Computed values

At the HSE06 level, CdAlBiTe [R3m] shows a computed Eg (direct) of 0.56 eV and a bandgap calculated with spin–orbit coupling (SOC) of 0.00 eV.

According to HSE06, Be4VS5 [P3m1] has a computed Eg (direct) of 2.49 eV.

At the HSE06 level, Cl1 S1 Tb1 [P2_1/c] (remark: 4f levels left out) shows a computed Eg (direct) of 3.75 eV.

At the CAM-B3LYP level, B6 Ba2 H4 O13 [P2_1] (geometry: r2SCAN) shows a computed Eg (direct) of 10.44 eV.

According to HSE06, CaGaTaO5 [C2/c] has a computed Eg (direct) of 5.35 eV, a bandgap calculated with spin–orbit coupling (SOC) of 5.28 eV and a computed lowest direct energy gap with spin–orbit effects of 5.32 eV.

At the r2SCAN level, Ba3 Mg1 Te4 [Pnma] shows a computed Eg (direct) of 1.73 eV.

At the r2SCAN level, Ge1 O2 Si2 [P2] shows a computed Eg (direct) of 0.66 eV.

At the HSE06 level, Sb1 Tl1 Zn1 [Pnma] shows a computed Eg (direct) of 0.55 eV, a bandgap calculated with spin–orbit coupling (SOC) of 0.10 eV and a computed lowest direct energy gap with spin–orbit effects of 0.39 eV.

According to r2SCAN+rVV10, dysprosium iodide [C2/m] (remark: 4f levels left out) has a computed Eg (direct) of 2.97 eV, a bandgap calculated with spin–orbit coupling (SOC) of 2.65 eV and a computed lowest direct energy gap with spin–orbit effects of 2.83 eV.

At the r2SCAN+U level, Cr1 Na1 O4 Sr1 [P2_1/m] shows a computed Eg (direct) of 0.70 eV.

According to HSE06, Ba1 Ir2 O6 Sn1 [R-3] has a computed Eg (direct) of 3.04 eV, a density ρ of 7.72 g/cm3 and a ΔE vs. competing phases of 20 meV/atom.

According to HSE06, Br6 I2 Tl3 W1 [P-1] has a computed Eg (direct) of 0.46 eV.

At the HSE06 level, F6 Fr1 Ru1 [R-3m] shows a computed Eg (direct) of 3.93 eV.

At the HSE06 level, Cs3 Pu1 Se6 Y2 [C2/m] shows a computed Eg (direct) of 2.75 eV.

At the B3LYP level, CsBiGeS4 [P21/c] shows a computed Eg (direct) of 3.58 eV.

At the HSE06 level, Cu1 Dy1 O1 Se1 [P4/nmm] (remark: 4f levels left out) shows a computed Eg (direct) of 2.35 eV and a bandgap calculated with spin–orbit coupling (SOC) of 2.28 eV.

At the HSE06 level, Fe1 O4 Sn1 Zn1 [P4_122] shows a computed Eg (direct) of 1.49 eV and a bandgap calculated with spin–orbit coupling (SOC) of 1.35 eV.

At the HSE06 level, C13H8BrN3O [P-1] shows a computed Eg (direct) of 3.38 eV and a bandgap calculated with spin–orbit coupling (SOC) of 3.38 eV.

At the HSE06 level, LiGaCrO4 [C2/c] shows a computed Eg (direct) of 2.27 eV.

At the HSE06 level, Al4SeS5 [C2] shows a computed Eg (direct) of 3.36 eV, a bandgap calculated with spin–orbit coupling (SOC) of 3.06 eV, a density ρ of 3.27 g/cm3 and a ΔE vs. competing phases of 56 meV/atom.

At the HSE06 level, Zr3SnO8 [P-43m] shows a computed Eg (direct) of 5.83 eV.

According to HSE06, K1 O6 Sb1 Te1 [P312] has a computed Eg (direct) of 4.76 eV, a bandgap calculated with spin–orbit coupling (SOC) of 4.61 eV and a computed lowest direct energy gap with spin–orbit effects of 4.76 eV.

According to revPBE, Dy2O3 [Ia-3] (remark: 4f levels left out) has a computed Eg (direct) of 4.01 eV. As measured, it has a band gap of 4.9 eV.

At the HSE06 level, Ag1 S4 Sc1 Sn1 [Imma] shows a computed Eg (direct) of 0.92 eV, a bandgap calculated with spin–orbit coupling (SOC) of 0.91 eV and a computed lowest direct energy gap with spin–orbit effects of 0.92 eV.

According to r2SCAN+U+rVV10, Cl6 Cr1 K2 Na1 [Fm-3m] has a computed Eg (direct) of 2.87 eV.

At the r2SCAN+U level, Cr1 Nd2 O6 Sc1 [P2_1/c] (remark: 4f levels left out) shows a computed Eg (direct) of 3.47 eV.

At the HSE06 level, Cl6 Hg1 K2 Mn1 [P-1] shows a computed Eg (direct) of 2.37 eV and a bandgap calculated with spin–orbit coupling (SOC) of 2.36 eV.

At the HSE06 level, Ho1 I6 Na3 [C2] (remark: 4f levels left out) shows a computed Eg (direct) of 4.41 eV, a bandgap calculated with spin–orbit coupling (SOC) of 3.99 eV and a computed lowest direct energy gap with spin–orbit effects of 4.23 eV.

At the r2SCAN level, Cs2 F6 Ir1 Na1 [Fm-3m] shows a computed Eg (direct) of 2.84 eV and a bandgap calculated with spin–orbit coupling (SOC) of 2.53 eV.

At the HSE06 level, Fe7Sb10O18Cl8 [P-1] shows a computed Eg (direct) of 2.39 eV and a bandgap calculated with spin–orbit coupling (SOC) of 2.37 eV.

At the r2SCANh level, Bi2CuFeO6 [P21/c] shows a computed Eg (direct) of 1.18 eV, a density ρ of 9.09 g/cm3 and a ΔE vs. competing phases of 76 meV/atom.

At the HSE06+D3 level, Bi4 Mg1 Te7 [P-3m1] shows a computed Eg (direct) of 0.77 eV, a bandgap calculated with spin–orbit coupling (SOC) of 0.15 eV, a density ρ of 7.80 g/cm3 and a ΔE vs. competing phases of 4 meV/atom.